AlMnSi (Amm2, #38) | GGA-PBE | total magnetic moment 0.00 μB per formula unit
B$_{2}$NP (I$\bar{4}$2d, #122) | r²SCAN | total magnetic moment 0.00 μB per formula unit
B$_{6}$Ru$_{3}$Tc (P3m1, #156) | r²SCAN | total magnetic moment 0.00 μB per formula unit
La$_{2}$Si$_{3}$ (Imm2, #44) | r²SCAN | total magnetic moment 0.00 μB per formula unit
B$_{5}$Co$_{4}$MnRu$_{2}$ (P$\bar{3}$m1, #164) | r²SCAN | total magnetic moment 0.00 μB per formula unit
AgCaMg (Pnma, #62) | GGA-PBEsol | total magnetic moment 0.00 μB per formula unit
CsCu$_{12}$Ni$_{8}$Te$_{4}$ (P4/mmm, #123) | r2SCAN+rVV10 | total magnetic moment 0.00 μB per formula unit
In2Ta2O5 (Amm2) | r²SCAN | total magnetic moment 0.00 μB per formula unit
HfMn4 (I4/m) | r²SCAN | total magnetic moment 0.00 μB per formula unit
Ca4CdO5 (R-3m) | HSE | total magnetic moment 0.00 μB per formula unit
BaMgGeTe4 (I-4) | r2SCAN+rVV10 | total magnetic moment 0.00 μB per formula unit
Ba$_{2}$CsGaTe$_{4}$ (Pnma, #62) | r2SCAN+rVV10 | total magnetic moment 0.00 μB per formula unit
AuCs (Fm$\bar{3}$m, #225) | GGA-PBE | total magnetic moment 0.00 μB per formula unit
Re$_{3}$Se$_{2}$Te$_{4}$ (P$\bar{6}$m2, #187) | vdW-DF-cx+SOC | total magnetic moment 0.11 μB per formula unit
CCoO$_{3}$ (Pnma, #62) | r2SCAN+U | total magnetic moment 0.00 μB per formula unit
TcH$_{3}$C$_{2}$O$_{2}$Cl$_{2}$ (P$\bar{1}$, #2) | r2SCAN+rVV10 | total magnetic moment 0.00 μB per formula unit